{"compound": "GdTi0.5Al0.5O3", "space_group": "Pnma", "system": "random alloy", "method": "r2SCAN+U", "formation energy [eV per atom]": -3.59}
{"compound": "Ag2F8HfNa", "space_group": "P2/m, #10", "method": "r2SCAN+rVV10", "formation energy [eV per atom]": -2.70}
{"compound": "Ca2N3V", "space_group": "C2/c, #15", "method": "r2SCAN meta-GGA", "formation energy [eV per atom]": -1.23}
{"compound": "CoLa2Si", "space_group": "P2_1/m, #11", "method": "r2SCAN meta-GGA", "formation energy [eV per atom]": -0.40}
{"compound": "O7SbSc3", "space_group": "C222_1, #20", "method": "r2SCAN meta-GGA", "formation energy [eV per atom]": -3.10}
{"compound": "ZnHfN", "space_group": "Pmma", "method": "r2SCAN meta-GGA", "formation energy [eV per atom]": -1.21}
{"compound": "Se2V", "space_group": "P6_3/mmc, #194", "method": "r2SCAN+rVV10", "formation energy [eV per atom]": -0.85}
{"compound": "Sc2TiB4N", "space_group": "R-3m", "method": "r2SCAN meta-GGA", "formation energy [eV per atom]": -1.27}
{"compound": "S3SeW2", "space_group": "P2_1/m, #11", "method": "rev-vdW-DF2", "formation energy [eV per atom]": -0.86}
{"compound": "AcCu2F8Pb", "space_group": "I-4, #82", "method": "r2SCAN+U", "formation energy [eV per atom]": -2.76}
{"compound": "BaNO2Ta", "space_group": "P4/mmm, #123", "method": "r2SCAN meta-GGA", "formation energy [eV per atom]": -2.58}
{"compound": "InNi3Sn2", "space_group": "P6/mmm, #191", "method": "RPA@r2SCAN", "remark": "doubtful: it includes the strain energy of another functional's geometry", "formation energy [eV per atom]": -0.28}
{"compound": "CdCu2GeS3Se", "space_group": "Cm, #8", "method": "HSE06 hybrid DFT", "formation energy [eV per atom]": -0.52}
{"compound": "C10H6N8", "space_group": "P2_1/c, #14", "method": "r2SCAN+rVV10", "formation energy [eV per atom]": 0.22}
{"compound": "FeMn2O6Ru", "space_group": "R-3, #148", "method": "r2SCAN+U", "formation energy [eV per atom]": -1.72}
{"compound": "CuMn2NbO6", "space_group": "R3, #146", "method": "HSE06 hybrid DFT", "formation energy [eV per atom]": -1.88}
{"compound": "AlPd2S3", "space_group": "Cm, #8", "method": "PET-MAD-S 1.6 (machine-learned potential)", "formation energy [eV per atom]": -0.69}
{"compound": "Co2O16P5", "space_group": "P2/c, #13", "method": "r2SCAN+U", "formation energy [eV per atom]": -2.03}
{"compound": "BeMgN4SiSn", "space_group": "Pc, #7", "method": "r2SCAN meta-GGA", "formation energy [eV per atom]": -0.90}
{"compound": "chalcopyrite AgGaS2", "space_group": "I-42d", "expt.": "formation enthalpy = -302.8 kJ/mol (298 K, EMF)", "method": "PET-OMAD-S (machine-learned potential)", "formation energy [eV per atom]": -0.52}
{"compound": "BaH2", "space_group": "Pnma", "expt.": "formation enthalpy = -40.9 kcal/mol (298 K)", "method": "revTPSS", "formation energy [eV per atom]": -0.61}
{"compound": "Cl4Rb3Tl", "space_group": "I4/mmm, #139", "method": "r2SCAN+SOC", "formation energy [eV per atom]": -1.94}
{"compound": "Cs2NiSb2", "space_group": "Cmcm, #63", "method": "r2SCAN+rVV10", "formation energy [eV per atom]": -0.47}
{"compound": "As2NNi2Sr2", "space_group": "C2/m, #12", "method": "r2SCAN meta-GGA", "formation energy [eV per atom]": -0.77}